Simulation summary

According to LDA, ReMn2Ga [Fm-3m] has a conventional cell volume (Z = 4) of 190.0 Å³. At the SevenNet-0 (machine-learned potential) level, TiZrPb₂O₆ [P4mm] shows a conventional cell volume of 143.7 Å³, a number of atoms in the cell of 10 and a volume per atom of 14.37 Å³. According to PBEsol, MgBaS₂ [Pnma] has a conventional cell volume of 405.3 Å³ and a number of formula units Z of 4. At the r2SCAN level, Ga₅Mg [R32] shows a conventional cell volume (hexagonal axes) of 325.9 Å³, a number of atoms in the cell of 18 and a volume per atom of 18.11 Å³.